Computed values

- Li₅OsO₆ (space group No. 12): r2SCAN net moment 0.00 μB/formula unit
- corundum V2O3 (space group R-3c): LDA (remark: other calculations of this phase find no net moment) net moment 2.12 μB/formula unit